1. Na4GaI5 in C2/m: DFT (PBEsol) unit cell volume (20 atoms) 661.7 Å³, volume per atom 33.09 Å³
2. A15 Nb₃Ge: HSE06+D3 volume of the unit cell 128.6 Å³, number of formula units Z 2
3. Cd4Br3Cl5 in Pm: DFT-LDA unit cell volume (12 atoms) 282.8 Å³
4. trigonal Au₃Ga₂ in P3̄m1, No. 164: HISS+SOC unit cell volume (5 atoms) 91.79 Å³, volume per atom 18.36 Å³
5. monoclinic Ga₂Al₂NSb₃ in Cm, No. 8: HSE06 hybrid DFT unit cell volume 369.8 Å³, number of formula units Z 2
6. orthorhombic La₃YSb₃Bi in Immm, No. 71: r2SCAN meta-GGA unit-cell volume (16 atoms) 550.4 Å³
7. tetragonal SnO: rev-vdW-DF2 unit cell volume 71.67 Å³, number of atoms in the cell 4, volume per atom 17.92 Å³
8. rhombohedral ordered In₀.₅Al₁.₅O₃ in R3, No. 146: MACE-MPA-0 (machine-learned potential) unit cell volume (hexagonal axes) 291.0 Å³, number of atoms in the cell 30